Simulation summary

formula & symmetry & case & method & remark & result \\
\hline
Ca$_2$MnPt$_3$Ge$_4$ & P$\bar{4}$m2, no. 115 & - & DFT (r2SCAN) & - & resistivity × MFP, worst axis 46.2 ×10⁻¹⁶ Ω m²; transport spin polarization P$_t$ 17 % \\
Sc$_2$Co$_2$In & Cmmm, no. 65 & - & DFT (r2SCAN) & - & Sc 3d projected DOS at the Fermi level (states/eV per Sc atom) 0.39; Co 3d projected DOS at the Fermi level (states/eV per Co atom) 0.32; In 5s projected DOS at the Fermi level (states/eV per In atom) 0.020; In 5p projected DOS at the Fermi level (states/eV per In atom) 0.35 \\
Ni$_6$TiO$_8$ & Fm$\bar{3}$m, no. 225 & - & r2SCAN+U & - & max. atomic moment 1.67 μ_B; magnetization 0.00 T; magnetic energy difference ΔE = E$_{other}$ − E$_{FM}$ (lowest-energy other order) -101.4 meV per magnetic atom \\
Pb on InAs(110) & - & - & DFT (r2SCAN) & - & areal energy density of the interface 0.504 J m-2 \\
ZrTaN$_3$ & Pnma, no. 62 & - & DFT (r2SCAN) & - & V/N 10.6 A^3/atom \\
Sr$_2$ZnBiAs & Cmc2$_1$, no. 36 & at 300 K & r2SCAN+rVV10 & - & lattice contribution to the thermal conductivity parallel to a 2.2 W m-1 K-1; κ$_L$ along b 0.97 W m-1 K-1; lattice thermal conductivity along the c axis 1.2 W m-1 K-1 \\
LiPbGdSe$_3$ & C2/m, no. 12 & - & r2SCAN+rVV10 & - & ΔE$_{hull}$ 41 meV/atom; cohesive energy of the solid 4.32 eV/atom; crystallographic density D$_x$ 6.65 g cm⁻³; E$_{form}$ (SOC) -1.423 eV/atom \\
CsFeInCl6 & C2 & - & r2SCAN+U+rVV10 & - & heat of formation -1.55 eV/atom \\
TiVO4 & Pmn21 & - & r2SCAN+U & - & V local moment 0.75 μ_B \\
Mg3N2 & Ia-3 & Cu on Mg's site, in the growth that favours it most & r2SCAN with HSE06 band edges & further charges may be stable & formation energy with the Fermi level at midgap 2.37 eV \\
Ga4As3P & P-43m & - & a fit to the RPA's screening (on r2SCAN's bands) & - & range-separation parameter μ 1.20 Å⁻¹ \\
SrIrSi & P4/nmm & (100) surface, 12.2 Å film & hybrid DFT (HSE06) & - & theoretical E$_{gap}$ 0.00 eV \\
Ca$_2$InAl & P4/mmm, no. 123 & - & DFT (r2SCAN) & - & imaginary part of the interband dielectric function at 0.5 eV 3.5; imaginary part of the interband dielectric function at 0.75 eV 4.6; imaginary part of the interband dielectric function at 1 eV 11; imaginary part of the interband dielectric function at 1.25 eV 13; imaginary part of the interband dielectric function at 1.5 eV 19; imaginary part of the interband dielectric function at 2 eV 14 \\
WRu$_2$Ir & Cmcm, no. 63 & - & DFT (r2SCAN) & - & small-sphere absorption in water over the 400–700 nm range 5.9 μm²/μm³; small-sphere absorption in water over the 700–1350 nm range 3.3 μm²/μm³ \\
NaBaSF & P4/nmm & - & DFT (PBEsol) & - & lowest zone-center optical phonon frequency (negative if imaginary) 70.90 cm^-1; mean clamped-ion dielectric constant 3.815; polarization-averaged long-wavelength refractive index 1.953; birefringence (n$_e$ − n$_o$) -0.079 \\
TiTaNb2 & Pmmm & - & SevenNet-l3i5 (machine-learned potential) & - & modulus of rigidity (Hill average) 9.41 GPa; polycrystalline Young's modulus (Hill) 27.68 GPa; isotropic Poisson ratio (VRH) 0.471; polycrystalline longitudinal sound velocity 4.240 km s⁻¹; polycrystalline shear wave velocity 0.991 km s⁻¹; Debye temperature Θ$_D$ from the average sound velocity 128.7 K \\
LaAuSi$_3$ & I4mm, no. 107 & - & DFT (r2SCAN) & - & V/N 19.2 A^3/atom \\
CuMg$_2$GaSe$_4$ & I$\bar{4}$2m, no. 121 & antisite Mg on the Ga sublattice & r2SCAN with HSE06 band edges & further charges may be stable & number of singly occupied orbitals in the 0 charge state 1; number of singly occupied orbitals in the -1 charge state 0.00 \\
CaMgPt$_2$Ga$_4$ & Amm2, no. 38 & - & DFT (r2SCAN) & - & lightness in the CIE L*a*b* color space 81; CIE a* 0.00; b* (CIELAB color) 6; C* (CIELAB color) 6 \\
MgCdS$_2$ & P$\bar{4}$m2, no. 115 & conduction electrons & r2SCAN+SOC & - & thermoelectric power (TEP) at room temperature with doping of 1e+18 per cubic centimetre -308 μV/K; thermoelectric power (TEP) at room temperature with doping of 1e+19 per cubic centimetre -132 μV/K; thermoelectric power (TEP) at room temperature with doping of 1e+20 per cubic centimetre -35 μV/K \\
TiPt$_3$S$_3$Te$_4$Se & Cm, no. 8 & - & r2SCAN+D3(BJ) & - & near-Fermi-level density of states (DOS, window half-width ≈ 0.4 eV) 0.234 states/eV per atom \\
AuGe$_{12}$Si$_{16}$P$_3$ & P1, no. 1 & - & DFT (r2SCAN) & - & number of 3p electrons per silicon atom in filled states 2.7; band center ε_3p − E$_{VBM}$ of occupied Si states -4.34 eV; number of 3p electrons per phosphorus atom in filled states 3.5; band center ε_3p − E$_{VBM}$ of occupied P states -5.07 eV \\
Ba$_4$MgAg$_3$ & Pmm2, no. 25 & - & DFT (r2SCAN) & - & compression modulus 20 GPa \\
Tl2CeF6 & #71 & - & DFT (r2SCAN) & - & m$_e$*[100] 7.9 m0 \\